Compound & Symmetry & Method & Result \\
\hline
Hf2TiIrO8 & C2/m & MACE-MPA-0 (machine-learned potential) & unit-cell volume 286.3 Å³; number of formula units Z 2 \\
demicheleite-(I) (bismuth thioiodide) & Pnma & r2SCAN meta-GGA & unit-cell volume (12 atoms) 393.1 Å³; volume per atom 32.76 Å³ \\
As (arsenic) & Pm-3m & DFT (PBEsol) & unit-cell volume 19.54 Å³; number of atoms in the cell 1 \\
Cs4NaCe3Se8 & R-3m & r2SCAN+rVV10 & unit-cell volume (hexagonal axes, 48 atoms) 1615 Å³ \\
Y5LiIn4 & P4/mmm & r2SCAN meta-GGA & unit-cell volume 262.5 Å³; number of atoms in the cell 10 \\
Hf5TiIn2 & C222 & r2SCAN+D3(BJ)-ATM & unit-cell volume 335.6 Å³; number of atoms in the cell 16 \\
La4SbSe3 & Pm-3m & DFT (PBE) & unit-cell volume (8 atoms) 242.2 Å³ \\
Ta3C2 & P63/mmc & DFT (PBE) & unit-cell volume (Z = 2) 133.0 Å³ \\
Rb2Ge2S5 & C2/c & r2SCAN+rVV10 & unit-cell volume 2046 Å³; number of atoms in the cell 72 \\
SiGe & R3m & MS1 & unit-cell volume (hexagonal axes) 893.1 Å³; number of formula units Z 21 \\
WC-type ZrSe & P-6m2 & GFN1-xTB (tight binding) & unit-cell volume 44.25 Å³; number of atoms in the cell 2 \\
K7Mo3O13 & Cmc21 & r2SCAN+U & unit-cell volume (92 atoms) 2063 Å³ \\
BiTaTe4 & R-3m & DFT (PBE) & unit-cell volume (hexagonal axes, 18 atoms) 592.0 Å³ \\
Pb2TiSnO6 & P4/mmm & WC & unit-cell volume 130.2 Å³; number of atoms in the cell 10 \\
C30H39N3O7 & P1 & r2SCAN+rVV10 & unit-cell volume 693.6 Å³; number of atoms in the cell 79 \\
NdMnSi & P4/nmm & r2SCAN meta-GGA & unit-cell volume (6 atoms) 125.9 Å³ \\
CuAu-ordered copper indium ditelluride & - & PET-OMAD-S (machine-learned potential) & unit-cell volume (4 atoms) 119.1 Å³; volume per atom 29.77 Å³ \\
Sr4ScNbSe8 & C2/m & DFT (PBEsol) & unit-cell volume (Z = 2) 789.9 Å³ \\
rock-salt thallous bromide & Fm-3m & AM05 & unit-cell volume 295.8 Å³; number of atoms in the cell 8; volume per atom 36.97 Å³ \\
Ca5Mg4Zn & P4/mmm & r2SCAN meta-GGA & unit-cell volume 298.3 Å³; number of formula units Z 1; volume per atom 29.83 Å³ \\
Mo3VS8 & P-6m2 & vdW-DF2 & unit-cell volume (12 atoms) 241.6 Å³ \\
Ga3AlAs4 & P3m1 & r2SCAN meta-GGA & unit-cell volume 182.5 Å³; number of formula units Z 1 \\
Cu2CdSnTeSe3 & Cm & r2SCAN meta-GGA & unit-cell volume 414.6 Å³; number of atoms in the cell 16 \\
InGaTeSe & P-6m2 & r2SCAN+rVV10 & unit-cell volume 239.2 Å³; number of formula units Z 2 \\
defect chalcopyrite zinc selenogallate & I-4 & vdW-DF-cx & unit-cell volume (Z = 2) 331.5 Å³; volume per atom 23.68 Å³ \\
YRhWO6 & Pna21 & r2SCAN meta-GGA & unit-cell volume 422.3 Å³; number of formula units Z 4 \\
ZrVO4 & Pnna & PBE+U & unit-cell volume 257.5 Å³; number of atoms in the cell 24 \\
Cd2Hg3STe4 & Cm & PET-MAD-S 1.6+D3(BJ) (machine-learned potential) & unit-cell volume (20 atoms) 653.0 Å³ \\
LiGaO2 (lithium metagallate) & Pnma & r2SCAN+U & unit-cell volume 160.2 Å³; number of atoms in the cell 16; volume per atom 10.01 Å³ \\
Lu2FeTiO6 & P-1 & r2SCAN+U & unit-cell volume 118.1 Å³; number of atoms in the cell 10 \\
Y5PtSb2 & Pnma & r2SCAN+rVV10 & unit-cell volume 866.2 Å³; number of formula units Z 4 \\
Ra3ScPo2S3 & P63/mcm & r2SCAN+rVV10 & unit-cell volume (18 atoms) 604.4 Å³ \\